Computed values

r²SCAN+rVV10 run on InSb5Te9 (P3m1), neutral Te vacancy (site 4 of 9), 45-atom cell finished: average nearest-neighbor outward relaxation at the defect site = -0.140 Å, maximum host-atom displacement = 0.170 Å
r2SCAN run on Mg5Ni3O8 (R-3m, No. 166), neutral oxygen monovacancy (next to 4 Mg and 2 Ni), supercell size: 32 atoms finished: average nearest-neighbor outward relaxation at the defect site = -0.002 Å, maximum host-atom displacement = 0.147 Å
r2SCAN run on O12Y6Zr (R-3, No. 148), neutral yttrium monovacancy, supercell size: 38 atoms finished: average nearest-neighbor outward relaxation at the defect site = 0.365 Å, maximum host-atom displacement = 0.887 Å
r2SCAN run on AlO9Sr3Ti2 (P-3m1, No. 164), neutral oxygen monovacancy (next to 1 Al and 1 Ti), supercell size: 45 atoms finished: average nearest-neighbor outward relaxation at the defect site = 0.207 Å, maximum host-atom displacement = 0.265 Å
PBEsol run on AuCu3-type NpPd3, neutral palladium monovacancy, supercell size: 32 atoms finished: average nearest-neighbor outward relaxation at the defect site = -0.031 Å, maximum host-atom displacement = 0.070 Å
r2SCAN run on Cu3MoSe4 (P-43m, No. 215), neutral selenium antisite on the molybdenum site, supercell size: 32 atoms finished: average nearest-neighbor outward relaxation at the defect site = 0.320 Å, maximum host-atom displacement = 0.320 Å
r2SCAN run on NaAg3S2 (Fd-3m), neutral Ag-on-Na antisite, 24-atom cell finished: average nearest-neighbor outward relaxation at the defect site = -0.002 Å, maximum host-atom displacement = 0.059 Å